Computed values

| crystal | space group | system | method | remark | result |
|---|---|---|---|---|---|
| La2ZnSnSe5 | Cmc21 | 119Sn Mössbauer spectrum | r2SCAN+rVV10 | - | isomeric shift of Sn referred to CaSnO3 or SnO2 3.92 mm/s; electric quadrupole splitting at the tin nucleus 0.14 mm/s; electric field gradient (EFG) V_zz at tin nuclei -1.74 ×10²¹ V/m²; asymmetry parameter of the electric field gradient at Sn 0.02 |
| SrSbS2F | #2 | - | r2SCAN+rVV10 | - | stiffness matrix element C24 0.5 GPa; stiffness matrix element C25 0.2 GPa; stiffness matrix element C26 -0.1 GPa; stiffness matrix element C34 3.6 GPa; stiffness matrix element C35 9.2 GPa; stiffness matrix element C36 0.4 GPa |
| Cr2SiMoC4 | P3m1 | on the lattice of Ti2SiMoC4 | PET-OMat-S (machine-learned potential) | without LO-TO splitting | ω_max(Γ) 646 cm-1 |
| Ba2Sr2Bi2O | #139 | (001) slab, outermost layer Ba, subsurface Bi, from the bulk band edges | HSE06 | - | surface ionization potential 3.27 eV |
| KCuNiF6 | Imma | - | r2SCAN+U | - | net magnetization 0.00 Bohr magnetons per atom |
| Sn5Se6 | #12 | - | r2SCAN+rVV10 | - | bulk modulus B 46 GPa |
| Hf2ZnIn | #123 | - | r2SCAN | - | absolute value of the nuclear quadrupole coupling constant of zinc 15.1 MHz; highest nuclear quadrupole resonance frequency of zinc 4.54 MHz; electric field gradient (EFG) V_zz at indium nuclei -11.0 ×10²¹ V/m²; asymmetry parameter of the electric field gradient at In 0.00; absolute value of the nuclear quadrupole coupling constant of indium 206 MHz; highest nuclear quadrupole resonance frequency of indium 34.3 MHz |
| CaFe2O4 | Fd-3m | - | r2SCAN+U | - | electric field gradient (EFG) V_zz at calcium nuclei 0.41 ×10²¹ V/m²; asymmetry parameter of the electric field gradient at Ca 0.09; absolute value of the nuclear quadrupole coupling constant of calcium 0.407 MHz; highest nuclear quadrupole resonance frequency of calcium 0.087 MHz; electric field gradient (EFG) V_zz at iron nuclei -4.66 ×10²¹ V/m²; asymmetry parameter of the electric field gradient at Fe 0.11 |
| AlTi2O5 | #12 | - | HSE06 | - | calculated E_g^dir 1.58 eV; ρ 3.86 g cm⁻³; E_hull (compound itself excluded from the hull) 31 meV per atom |
| C14H8N6S2 | #2 | - | r2SCAN+rVV10 | - | 2p orbital population per C atom (occupied states) 2.7; occupied C 2p band center relative to the valence band maximum -5.18 eV; 1s orbital population per H atom (occupied states) 0.7; occupied H 1s band center relative to the valence band maximum -5.93 eV; 2p orbital population per N atom (occupied states) 3.6; occupied N 2p band center relative to the valence band maximum -3.66 eV |
| Sr3C3Te | #187 | - | r2SCAN | signs depend on the cell's orientation | Pockels tensor component r22 (electronic part) 1.85 pm/V |
| CoBe4Ga | F-43m | - | r2SCAN | - | calculated E_g^dir 0.78 eV |
| NbBO4 (100) on BaPdS2 (110) | - | - | r2SCAN+rVV10 | - | work per unit area to separate the interface into two free surfaces 0.518 J m⁻²; minimum distance across the interface d_min 2.81 Å; interface dipole potential step ΔV 1.24 eV |
| IrPtZn6 | #69 | - | r2SCAN | - | DOS(E_F) (with SOC) 0.32 per eV per atom; cohesive energy per atom with spin-orbit coupling (SOC) 2.79 eV atom⁻¹ |
| TiNiSn (110) on BAs (110) | - | - | r2SCAN+rVV10 | - | work per unit area to separate the interface into two free surfaces 2.23 J m⁻²; minimum distance across the interface d_min 2.09 Å; interface dipole potential step ΔV -0.782 eV |
| Cr5O9 | P-1 | - | r2SCAN+U | - | minimum Cr–O interatomic distance 1.85 Å |
| LiHg2I | #63 | - | r2SCAN+rVV10 | - | color coordinate L* 75; CIELAB red-green coordinate a* 2; b* 0.00; C* value in CIELAB color space 2 |
| CaCrB3O7 | #67 | - | r2SCAN+U | - | average volume per atom 8.8 Å³/atom |
| LaSc2Ga3 | #123 | - | r2SCAN | - | absolute value of the nuclear quadrupole coupling constant of scandium 2.69 MHz; highest nuclear quadrupole resonance frequency of scandium 0.575 MHz |
| La3Ga2CrO9 | #164 | - | r2SCAN+U | - | Weiss temperature -26 K |
| C12H12CrO6 | #146 | under 0.5 GPa | PET-OMAD-S+D3(BJ) (machine-learned potential) | - | minimum optical phonon frequency ω_min at the Γ point (imaginary modes negative) 71.44 cm-1 |
| TaVF6 | #166 | - | HSE06 | - | calculated bandgap energy 2.08 eV |
| Bi2W2O9 | #60 | absolute temperature 600 K | r2SCAN | - | frequency below which phonons contribute 50% of κ_L 98 cm-1; frequency below which phonons contribute 90% of κ_L 732 cm-1 |
| Rb2Cu2TiS4 | #132 | absolute temperature 600 K | r2SCAN | - | force from third-order IFCs as % of that from second-order IFCs at classical thermal displacements 30; percent of heat-carrying phonon scattering due to four-phonon processes 23; Wigner coherence term as a percentage of total κ_L 17 |